Calculated properties

Q: What does r²SCAN give for PdAg3Au4 (I4/mmm)?
A: The energy above the ground-state hull is 0.0 meV atom⁻¹, the cohesive energy is 3.40 eV/atom, the electronic DOS g(E_F) is 0.28 per eV per atom, the unenhanced Sommerfeld coefficient γ is 5.20 mJ/(mol K²), the mass density is 14.84 g/cm3 and the heat of formation with spin-orbit effects included is -0.102 eV/atom.

Q: What does r²SCAN give for Mg2NiPt (Cmmm)?
A: The energy above the ground-state hull is 72 meV atom⁻¹, the cohesive energy is 3.94 eV/atom, the electronic DOS g(E_F) is 0.24 per eV per atom, the unenhanced Sommerfeld coefficient γ is 2.24 mJ/(mol K²), the mass density is 8.56 g/cm3 and the heat of formation with spin-orbit effects included is -0.485 eV/atom.